r²SCAN+rVV10 run on zinc beryllium selenide (ZnBe₃Se₄) (space group P4̄3m, cubic) finished: unit cell volume = 147.0 Å³, number of atoms in the cell = 8, volume per atom = 18.37 Å³
LAK run on BaSrHfZrO6 (space group Pmmm) finished: unit cell volume = 146.9 Å³, number of atoms in the cell = 10, volume per atom = 14.69 Å³
r²SCAN+rVV10 run on Ta3O2 (space group Aem2) finished: unit cell volume (Z = 8) = 564.0 Å³
optB86b-vdW run on copper zirconium telluride (Cu₄ZrTe₄) (space group I4̄2m, tetragonal) finished: unit cell volume (18 atoms) = 445.0 Å³
r²SCANh run on Cd₃MgB₄O₁₀ (space group P1, triclinic) finished: unit cell volume (18 atoms) = 191.7 Å³
MACE-MPA-0 (machine-learned potential) run on intermetallic AgTi₄ (space group R3̄m, rhombohedral) finished: unit cell volume (hexagonal axes, Z = 3) = 263.2 Å³, volume per atom = 17.54 Å³
r²SCAN+rVV10 run on KOH·4H₂O (space group Cm, monoclinic) finished: unit cell volume (30 atoms) = 233.4 Å³
r²SCAN+rVV10 run on WNa₂Te₄O₁₂ (space group C2/c, monoclinic) finished: unit cell volume = 1058 Å³, number of atoms in the cell = 76